Computed values

Q: What does HSE06 + spin-orbit coupling give for negative charge carriers (e⁻) in Ag2HgSnTe3S [#8]?
A: The highest power factor over relaxation time (with a coefficient of at least 100 microvolt per K, 300 K) is 1.1 ×10¹⁰ W/(m K² s), the highest power factor over relaxation time (with a coefficient of at least 100 microvolt per K, 600 K) is 8.8 ×10¹⁰ W/(m K² s) and the highest power factor over relaxation time (with a coefficient of at least 100 microvolt per K, 900 K) is 23 ×10¹⁰ W/(m K² s).

Q: What does r²SCAN+rVV10 give for K6AlTe4Cl [#186]?
A: The formation energy is -1.4 eV/atom.

Q: What does DFT-r2SCAN give for Mg2Pd2Si3 [#12]?
A: The elastic constant (C44) is 63.0 GPa, the elastic constant (C55) is 52.9 GPa, the elastic constant (C66) is 22.1 GPa, the elastic constant (C15) is 5.1 GPa, the elastic constant (C25) is 1.6 GPa and the elastic constant (C35) is 20.6 GPa.

Task: estimate the r²SCAN+U result for LuWO4 [#13].
Answer: free path beyond which half of the heat is carried at 300 K by the Boltzmann equation in r2SCAN+U 34.2 nm and share of the heat-carrying phonons' scattering that is by four-phonon collisions at 300 K by the Boltzmann equation in r2SCAN+U 4.6 %

Task: estimate the DFT-r2SCAN result for MnAl2O5 [#9].
Answer: shear modulus 137 GPa and Young's modulus 344 GPa

Q: What does DFT-r2SCAN give for CaEuPd4Tl2 [P-6m2]?
A: The states at the Fermi level is 0.54 per eV per atom.

Q: What does DFT-r2SCAN give for HfZrTiNi4As4 [#6]?
A: The electrons per atom (filled shells, Ni 3d) is 8.9, the band centre from the Fermi level (filled shells, Ni 3d) is -2.32 eV, the electrons per atom (filled shells, As 4s) is 1.6, the band centre from the Fermi level (filled shells, As 4s) is -12.30 eV, the electrons per atom (filled shells, As 4p) is 3.8 and the band centre from the Fermi level (filled shells, As 4p) is -4.50 eV.

Q: What does DFT-PBEsol give for the (100) surface plane of BaCoAuP [#129] (film thickness 3.8 Å)?
A: The work function is 4.1 eV.

Task: estimate the r²SCAN+rVV10 result for C18H12Cl2N2O4 [#2].
Answer: electrons per atom (filled shells, C 2p) 2.4, band centre from the valence band top (filled shells, C 2p) -5.98 eV, electrons per atom (filled shells, H 1s) 0.6, band centre from the valence band top (filled shells, H 1s) -7.11 eV, electrons per atom (filled shells, O 2p) 4.6 and band centre from the valence band top (filled shells, O 2p) -3.71 eV

Task: estimate the r²SCAN+rVV10 result for Ag2HgSnTe2S2 [#42].
Answer: volume 29 Å³/atom

Q: What does r²SCAN+rVV10 give for Sr6Ge2ON [Fm-3m]?
A: The interband ε2 (3 eV) is 8.2 and the interband ε2 (5 eV) is 5.0.

Q: What does DFT-HSE06 give for HfTiN2 [P4/mmm]?
A: The theoretical band gap is 0.0 eV.